formula & space group & functional & result \\
\hline
NaSr$_{3}$PtO$_{6}$ & R$\bar{3}$c, No. 167 & r²SCAN & volume of the unit cell (hexagonal axes, 66 atoms) 927.3 Å³; volume per atom 14.05 Å³ \\
TiIr$_{7}$ & Fm$\bar{3}$m, No. 225 & GGA-PBEsol & volume of the unit cell (32 atoms) 449.7 Å³ \\
In2Te & Cmcm & MS0 & volume of the unit cell 358.5 Å³; number of atoms in the cell 12 \\
SrInZn$_{2}$Ga & Imm2, No. 44 & r²SCAN & volume of the unit cell 218.6 Å³; number of formula units Z 2 \\
orthorhombic disilver selenide & - & PET-OMAD-S (machine-learned potential) & volume of the unit cell (Z = 4) 227.4 Å³ \\
Bi$_{2}$O$_{2}$Se (bismuth oxyselenide) & I4/mmm, No. 139 & PBE+D3 & volume of the unit cell 184.5 Å³; number of formula units Z 2 \\
Cd$_{3}$Zn$_{5}$S$_{6}$Te$_{2}$ & P3m1, No. 156 & r²SCAN+rVV10+SOC & volume of the unit cell (16 atoms) 377.0 Å³ \\
Li$_{3}$GeS$_{2}$ & R$\bar{3}$m, No. 166 & r²SCAN & volume of the unit cell (hexagonal axes, Z = 12) 1275 Å³ \\
C$_{15}$H$_{15}$NO$_{2}$ & P$\bar{1}$, No. 2 & r²SCAN+rVV10 & volume of the unit cell 563.0 Å³; number of formula units Z 2 \\
Cr3In & Pm-3n & r²SCAN & volume of the unit cell 107.2 Å³; number of atoms in the cell 8 \\
V (vanadium metal) & Im$\bar{3}$m, No. 229 & PW91 & volume of the unit cell (2 atoms) 26.98 Å³; volume per atom 13.49 Å³ \\
NbCrC$_{2}$ & R$\bar{3}$m, No. 166 & GGA-PBEsol & volume of the unit cell (hexagonal axes, Z = 3) 116.5 Å³; volume per atom 9.710 Å³ \\
BaAg$_{2}$Ge$_{3}$ & P6/mmm, No. 191 & PET-OMat-S (machine-learned potential) & volume of the unit cell (6 atoms) 138.2 Å³ \\
TaNbO$_{4}$ & Pmn2$_{1}$, No. 31 & r²SCAN & volume of the unit cell 141.9 Å³; number of formula units Z 2 \\
NaSb(SO$_{4}$)$_{2}$ & C2/m, No. 12 & r²SCAN & volume of the unit cell 334.6 Å³; number of formula units Z 2; volume per atom 13.94 Å³ \\
TlAgF$_{6}$ & P4$_{2}$/m, No. 84 & r²SCAN & volume of the unit cell 198.1 Å³; number of formula units Z 2 \\
PmAu$_{4}$Zn & F$\bar{4}$3m, No. 216 & r²SCAN & volume of the unit cell 478.1 Å³; number of formula units Z 4; volume per atom 19.92 Å³ \\
AcN$_{2}$ & C2/c, No. 15 & r²SCAN & volume of the unit cell 193.3 Å³; number of formula units Z 4 \\
Gd3 N1 Tl1 & Pm-3m, No. 221 & r²SCAN & volume of the unit cell 115.6 Å³; number of atoms in the cell 5 \\
SiTe$_{2}$ (silicon ditelluride) & I$\bar{4}$2d, No. 122 & GGA-PBEsol & volume of the unit cell (12 atoms) 388.5 Å³ \\
Hf$_{2}$ZrC & C2/m, No. 12 & HSE & volume of the unit cell (Z = 2) 149.0 Å³ \\
antifluorite K2O & Fm-3m & GGA-PBEsol & volume of the unit cell 253.9 Å³; number of formula units Z 4 \\
BaBi2W4O16 & C2/c & r²SCAN+rVV10 & volume of the unit cell 1287 Å³; number of atoms in the cell 92 \\
ScZrW$_{4}$ & F$\bar{4}$3m, No. 216 & vdW-DF3-opt2 & volume of the unit cell 438.4 Å³; number of formula units Z 4; volume per atom 18.26 Å³ \\
ordered Zn$_{0.5}$Cd$_{0.5}$O & P4/mmm, No. 123 & GGA-PBEsol & volume of the unit cell (4 atoms) 46.42 Å³ \\
TaV$_{3}$O$_{8}$ & R$\bar{3}$, No. 148 & r²SCAN & volume of the unit cell (hexagonal axes, 36 atoms) 342.7 Å³; volume per atom 9.519 Å³ \\
Ag$_{2}$HgSiTe$_{4}$ & I$\bar{4}$2m, No. 121 & vdW-DF-cx & volume of the unit cell (16 atoms) 494.2 Å³ \\
LaZrBi & P4/nmm, No. 129 & r²SCAN & volume of the unit cell 177.3 Å³; number of formula units Z 2 \\
ZB gallium monoarsenide & - & GFN1-xTB (tight binding) & volume of the unit cell 192.7 Å³; number of atoms in the cell 8 \\
CaLa$_{2}$Mg & P4/mmm, No. 123 & WC & volume of the unit cell 135.0 Å³; number of atoms in the cell 4 \\
wurtzite aluminium nitride & P6$_{3}$mc, No. 186 & MACE-MPA-0+D3(BJ) (machine-learned potential) & volume of the unit cell 41.68 Å³; number of atoms in the cell 4; volume per atom 10.42 Å³ \\
ZrTiSi2O8 & P1 & MACE-MPA-0 (machine-learned potential) & volume of the unit cell 247.4 Å³; number of formula units Z 1 \\